First-principles data

[rVV10] monoclinic C₆HF₅O in Cc, No. 9, [100] axis strained by -3%, remaining dimensions unchanged: energy relative to the unstrained cell = 1.132 meV/atom, uniaxial stress, positive in tension = -1.174 GPa
[PBEsol] monoclinic Ag₆Cu in C2/m, No. 12, sheared by +1.8% between the [100] and [010] axes: energy relative to the unstrained cell = 0.841 meV/atom, shear stress = 0.968 GPa
[SevenNet-0 (machine-learned potential)] BaMg2P2O8 in P-3, -1% biaxial strain in the (0001) plane: energy relative to the unstrained cell = 1.069 meV/atom, mean in-plane stress, positive in tension = -1.073 GPa
[PBEsol] orthorhombic RuIrNi₂Al₄ in Pmm2, No. 25, (001)-plane biaxial strain: +2.25%: energy relative to the unstrained cell = 14.09 meV/atom, mean in-plane stress, positive in tension = 7.619 GPa
[r2SCAN+rVV10] γ-InSe, sheared by +1.12% between the [11̄00] and [112̄0] axes: energy relative to the unstrained cell = 0.276 meV/atom, shear stress = 0.268 GPa
[MACE-MPA-0+D3(BJ) (machine-learned potential)] tetragonal HfS in I4₁md, No. 109, (001)-plane biaxial strain: -1%: energy relative to the unstrained cell = 3.638 meV/atom, mean in-plane stress, positive in tension = -3.508 GPa
[PET-OMat-S (machine-learned potential)] Pt5In in P-62m, +1.6% biaxial strain in the (0001) plane, other dimensions held: energy relative to the unstrained cell = 11.04 meV/atom, mean in-plane stress, positive in tension = 6.428 GPa
[r²SCAN] tetragonal Ba₂HfZrO₆ in P4/mmm, No. 123, (001)-plane biaxial strain: -0.8%: energy relative to the unstrained cell = 2.471 meV/atom, mean in-plane stress, positive in tension = -3.149 GPa
[MS-PBEl] tetragonal WO₃ in P4/nmm, No. 129, (100) plane strained biaxially by -3.6%, remaining dimensions unchanged: energy relative to the unstrained cell = 46.16 meV/atom, mean in-plane stress, positive in tension = -15.50 GPa
[PET-OMat-S (machine-learned potential)] tetragonal AgGaTe₂ in I4̄2d, No. 122, (110) plane strained biaxially by +3%, remaining dimensions unchanged: energy relative to the unstrained cell = 15.23 meV/atom, mean in-plane stress, positive in tension = 2.382 GPa
[MEAM (force field)] hcp Ni, (101̄0) plane strained biaxially by -3%, remaining dimensions unchanged: energy relative to the unstrained cell = 29.93 meV/atom, mean in-plane stress, positive in tension = -15.81 GPa
[mBEEF] rhombohedral BaTiO3 in R3m, +2% biaxial strain in the (10-10) plane: energy relative to the unstrained cell = 5.601 meV/atom, mean in-plane stress, positive in tension = 3.326 GPa